First-principles data

crystal; symmetry; system; theory; remark; result
hexagonal molybdenum mononitride; P6₃/mmc; fluorine substituting for nitrogen, 1/16 substitution; optPBE-vdW; -; density of electronic states g(E) within roughly 0.4 eV on either side of the Fermi level 0.489 states/eV per atom
tetragonal YSb₂O₄Cl; P4/mmm; -; DFT-HSE06; -; theoretical min. direct gap 2.366 eV
monoclinic LaYSc₂O₈; Cm; -; HSE06+BSE; doubtful; "exciton binding energy (lowest direct state) 1.245 eV; lowest bright exciton energy 3.989 eV"
orthorhombic Pb₂Ti₂O₅; Pmmm; -; DFT-r2SCAN; -; E_form -2.29 eV per atom
triclinic C₅H₄N₂O₃Te₂; P-1; -; HSE06+D3(BJ); -; theoretical band gap 2.69 eV
Bi3ScTi3O12; Pc; -; DFT-r2SCAN; -; E_form -2.61 eV per atom
monoclinic Sr₂ScPaS₆; P2₁/c; -; r²SCAN+rVV10; -; E_form -2.21 eV per atom
Y2Zn16In; R3m; -; DFT-r2SCAN; -; incompressibility 93 GPa